DFT results

At the r2SCAN+U level, TcMnO<sub>4</sub>F (C2/m, monoclinic) shows an energy above hull of 37 meV/atom and a density of 3.46 g/cm³.
According to r2SCAN, Sn<sub>4</sub>Zn<sub>3</sub>MgCa<sub>2</sub> (P-4m2, tetragonal) has a states at the Fermi level per eV per atom of its element (Ca 3d) of 0.17, a states at the Fermi level per eV per atom of its element (Zn 3d) of 0.008, a states at the Fermi level per eV per atom of its element (Sn 5s) of 0.041 and a states at the Fermi level per eV per atom of its element (Sn 5p) of 0.29.
According to HSE06, holes in ZrHf<sub>7</sub>O<sub>16</sub> (P-1, triclinic) has a Seebeck coefficient at 300 K (doping 1e+18 per cm³) of 673 μV/K, a Seebeck coefficient at 300 K (doping 1e+19 per cm³) of 475 μV/K, a Seebeck coefficient at 300 K (doping 1e+20 per cm³) of 281 μV/K and a Seebeck coefficient at 300 K (doping 1e+21 per cm³) of 96 μV/K.
At the r2SCAN level, the a-La<sub>0.6</sub>Nb<sub>0.4</sub>O<sub>1.9</sub>/GaN interface (remark: a learned potential made the glass) shows an insulator density of 5.578 g/cm³ and an insulator's optical permittivity of 4.333.
According to r2SCAN+rVV10, a neutral Bi vacancy in BiLa<sub>2</sub> (I4/mmm, tetragonal) (Bi-rich conditions) has a unrelaxed formation energy of 4.36 eV and a change of net moment of -4.3 μB.
According to r2SCAN+rVV10 with HSE06 band edges, cubic BaSnO<sub>3</sub>(100) covered by rock-salt LiH(100) has a valence offset (film less substrate) of 1.08 eV and a conduction offset (film less substrate) of 2.46 eV.
According to r2SCANh, CrZn<sub>7</sub>Hg<sub>8</sub>O<sub>16</sub> (R-3m, rhombohedral) (remark: the magnetic order is undecided) has a largest atomic moment of 2.48 μB, a magnetisation of 0.00 T and a lead of parallel spins over the best other order of 6 meV per magnetic atom.
At the r2SCAN with HSE06 band edges level, Ni replacing Zr in zirconia (ZrO<sub>2</sub>) (P4<sub>2</sub>/nmc, tetragonal) (remark: further charges may be stable) shows a transition level above valence band (-2/-3) of 4.84 eV, a transition level below conduction band (-2/-3) of 0.87 eV, a transition level above valence band (-3/-4) of 5.20 eV and a transition level below conduction band (-3/-4) of 0.51 eV.
At the r2SCAN level, ZnMgAgF<sub>6</sub> (C2/c, monoclinic) shows an energy above hull of 47 meV/atom, a cohesive energy of 3.80 eV/atom and a density of 4.61 g/cm³.
According to HSE06, interstitial Al in amorphous La2Si2O7 (remark: this method failed its lab check; a learned potential made the glass) has a standard deviation over sites of the transition level above valence band (+3/+2) of 0.29 eV, a standard deviation over sites of the transition level above valence band (+2/+1) of 0.64 eV and a standard deviation over sites of the transition level above valence band (+3/+1) of 0.39 eV.
At the r2SCAN level, ZrNiPb (F-43m) shows a calculated least direct gap with spin-orbit coupling of 0.86 eV.
According to HSE06, CuFe<sub>2</sub>Sr<sub>3</sub>O<sub>8</sub> (Pmmm, orthorhombic) has a largest spin moment on one atom of 3.769 μB.
At the PBEsol level, SnCuAuAg (P2<sub>1</sub>/m, monoclinic) (remark: without LO-TO splitting) shows a top optical phonon of 170 cm⁻¹.
According to r2SCAN, Ga<sub>3</sub>Pt<sub>4</sub>ScCa<sub>2</sub> (P-4m2, tetragonal) has a states at Fermi level with spin-orbit coupling of 0.40 per eV per atom.
Experimentally, BaS (Fm-3m) has a static permittivity of 11.3. According to PBE+D3, NaCl-type barium sulfide has a static permittivity of 14.3.
At the HSE06 level, a C–As defect pair (C<sub>Si</sub>–As<sub>Si</sub>) in zinc-blende SiGe (F-43m, cubic) (long-range-ordered alloy) (remark: C_Si(0) can rearrange into a lower defect) shows a binding energy (positive if they attract) (between neutral defects) of 0.05 eV.